CuF4Na2 (P2_1/c) | r²SCAN | energy above hull: 0.0 meV/atom | cohesive energy: 3.88 eV/atom | density: 3.67 g/cm³